DFT results

1. trigonal AlSr2Ge3 [P3m1]: r2SCAN, harmonic, at constant volume harmonic heat capacity C_V at 298 K (r2SCAN) 141.6 J/(mol K)
2. SnTi3C2 MAX phase: PBEsol+DMFT at 600 K with a fixed double counting proportion of states on the magnetic ions at the poorer edge of the DMFT band gap, defined as 0 if the gap is absent or set by a broad band 0.00 %, electronic heat capacity coefficient by DMFT 5.58 mJ/(mol K²)
3. tetragonal PdTa2 [I4/mcm]: PBEsol+DMFT Sommerfeld parameter γ 8.106 mJ/(mol K²)
4. hexagonal AuBa2Ge3 [P-6m2]: r²SCAN convex hull distance ΔE_hull 105 meV atom⁻¹, cohesive energy E_c 3.82 eV/atom, density of states at the Fermi level 0.78 per eV per atom, bare Sommerfeld coefficient 11.04 mJ/(mol K²), mass per unit volume 6.72 g/cm³, formation energy per atom including spin-orbit coupling -0.634 eV/atom
5. tetragonal Co2FeW [P4/mmm]: r²SCAN convex hull distance ΔE_hull 296 meV atom⁻¹, cohesive energy E_c 5.34 eV/atom, density of states at the Fermi level 0.31 per eV per atom, bare Sommerfeld coefficient 2.92 mJ/(mol K²), mass per unit volume 12.79 g/cm³, formation energy per atom including spin-orbit coupling 0.190 eV/atom
6. Mn2Er2O7 pyrochlore: r2SCAN+U isochoric molar heat capacity at 50 K 29 J/(mol K), isochoric molar heat capacity at 100 K 73 J/(mol K), isochoric molar heat capacity at 200 K 156 J/(mol K), isochoric molar heat capacity at 298 K 204 J/(mol K), isochoric molar heat capacity at 600 K 253 J/(mol K), isochoric molar heat capacity at 1000 K 266 J/(mol K)
7. Sr2Au6Si3 [P-62m]: r²SCAN convex hull distance ΔE_hull 33 meV atom⁻¹, cohesive energy E_c 3.98 eV/atom, density of states at the Fermi level 0.46 per eV per atom, bare Sommerfeld coefficient 11.9 mJ/(mol K²), mass per unit volume 10.47 g/cm³, formation energy per atom including spin-orbit coupling -0.532 eV/atom
8. γ-Ca2SiO4 [Pnma]: r2SCAN, quasi-harmonic to first order, at constant pressure, with the electrons' part, if any constant-pressure heat capacity C_p at 300 K computed with the r2SCAN functional 126.7 J/(mol K) [measured: heat capacity 126.8 J/(mol K) (γ, 298 K)]